Bi3SBr7 (P3m1, #156) by r2SCAN+rVV10 shifted to the HSE06 gap -> index of refraction at 589 nm for light polarized perpendicular to the c-axis 2.62, n_c(589 nm) 2.50
Rb2CaSn2Se4 (C2/m) by r2SCAN+rVV10 shifted to the HSE06 gap -> index of refraction at 589 nm for light polarized 28° from the c-axis 2.52, n(589 nm) at 56° from the a axis 2.63, index of refraction for b-polarized light (589 nm) 5.44
RbAgScBr5 (C2/c, #15) by r2SCAN+rVV10 shifted to the HSE06 gap -> n(589 nm) at 30° from the a axis 1.93, index of refraction at 589 nm for light polarized 47° from the c-axis 1.98, index of refraction for b-polarized light (589 nm) 1.99
Rb2LaDyS4 (P2/m, #10) by r2SCAN+rVV10 shifted to the HSE06 gap -> index of refraction at 589 nm for light polarized perpendicular to the ab-plane 2.16, index of refraction for b-polarized light (589 nm) 2.28, index of refraction along a at a wavelength of 589 nm 2.28
K3NaZn2Sn2 (Pm, #6) by r2SCAN shifted to the HSE06 gap -> n(589 nm) at 23° from the a axis 3.59, index of refraction for b-polarized light (589 nm) 4.60, index of refraction at 589 nm for light polarized 38° from the c-axis 5.08
C16H14Br2CuN2O4 (C2/c, #15) by r2SCAN+rVV10 shifted to the HSE06 gap -> index of refraction for b-polarized light (589 nm) 1.71, index of refraction at 589 nm for light polarized 14° from the c-axis 1.88, n(589 nm) at 40° from the a axis 2.19
K2Cr2SnO6 (C2/m, #12) by r2SCAN+U shifted to the HSE06 gap -> index of refraction at 589 nm for light polarized perpendicular to the ab-plane 1.80, index of refraction along a at a wavelength of 589 nm 1.95, index of refraction for b-polarized light (589 nm) 1.95
Ba2YBiO6 (C2/m, #12) by r2SCAN shifted to the HSE06 gap -> index of refraction for b-polarized light (589 nm) 2.06, RI (589 nm, ⊥ bc plane) 2.06, n_c(589 nm) 2.07
CaInF3 (R3m, #160) by r2SCAN shifted to the HSE06 gap -> index of refraction at 589 nm for light polarized perpendicular to the c-axis 1.83, n_c(589 nm) 1.82
MgZn3W4O16 (P2, #3) by r2SCAN shifted to the HSE06 gap -> index of refraction for b-polarized light (589 nm) 2.17, index of refraction at 589 nm for light polarized 9° from the c-axis 2.27, refractive index at 589 nm for light polarized almost perpendicular to the bc plane 2.31
Ca2FeAsO6 (P4mm, #99) by r2SCAN+U shifted to the HSE06 gap -> index of refraction at 589 nm for light polarized perpendicular to the c-axis 1.98, n_c(589 nm) 1.97
Tl2MnI2Br2 (C2/m, #12) by r2SCAN+U+rVV10 shifted to the HSE06 gap -> n(589 nm) at 20° from the a axis 2.29, index of refraction at 589 nm for light polarized 51° from the c-axis 2.36, index of refraction for b-polarized light (589 nm) 2.37
NaGaSn2Br6 (R3) by r2SCAN+rVV10 shifted to the HSE06 gap -> index of refraction at 589 nm for light polarized perpendicular to the c-axis 2.34, n_c(589 nm) 2.28
CdFe2I8 (C2/m, #12) by r2SCAN+U+rVV10 shifted to the HSE06 gap -> index of refraction for b-polarized light (589 nm) 2.61, index of refraction at 589 nm for light polarized 28° from the c-axis 2.94, n(589 nm) at 31° from the a axis 3.17
K3CeCd2O6 (C2/m, #12) by r2SCAN shifted to the HSE06 gap -> index of refraction at 589 nm for light polarized 35° from the c-axis 1.08, n(589 nm) at 29° from the a axis 0.46, refractive index at 589 nm for light polarized at 48° to b 1.91
GdYH2Br4 (P-6m2, #187) by r2SCAN+rVV10 shifted to the HSE06 gap -> index of refraction at 589 nm for light polarized perpendicular to the c-axis 2.10, n_c(589 nm) 2.02
LaAgSeS (R-3m) by r2SCAN+rVV10 shifted to the HSE06 gap -> index of refraction at 589 nm for light polarized perpendicular to the c-axis 2.91, n_c(589 nm) 2.85
BiNiF5 (C2/c, #15) by r2SCAN+U shifted to the HSE06 gap -> n_c(589 nm) 1.65, index of refraction for b-polarized light (589 nm) 1.65, RI (589 nm, ⊥ bc plane) 1.69
K4Y3USe8 (R-3m) by r2SCAN+rVV10 shifted to the HSE06 gap -> index of refraction at 589 nm for light polarized perpendicular to the c-axis 2.22, n_c(589 nm) 2.23
C7H9CuIN (C2/c, #15) by r2SCAN+rVV10 shifted to the HSE06 gap -> refractive index at 589 nm for light polarized almost perpendicular to the bc plane 1.77, index of refraction for b-polarized light (589 nm) 1.97, index of refraction at 589 nm for light polarized 5° from the c-axis 2.01
Li2PbPuSe4 (P2/m, #10) by r2SCAN shifted to the HSE06 gap -> n(589 nm) at 28° from the a axis 2.72, index of refraction at 589 nm for light polarized 48° from the c-axis 2.90, index of refraction for b-polarized light (589 nm) 3.05
(H3O)BePO4 (Pna2_1, #33) by r2SCAN shifted to the HSE06 gap -> index of refraction along a at a wavelength of 589 nm 1.59, index of refraction for b-polarized light (589 nm) 1.54, n_c(589 nm) 1.55
Ba4CoRe2O12 (R-3m, #166) by r2SCAN+U shifted to the HSE06 gap -> index of refraction at 589 nm for light polarized perpendicular to the c-axis 2.49, n_c(589 nm) 2.46
YBO2Se (Cmc21) by r2SCAN shifted to the HSE06 gap -> index of refraction along a at a wavelength of 589 nm 2.27, index of refraction for b-polarized light (589 nm) 1.94, n_c(589 nm) 1.99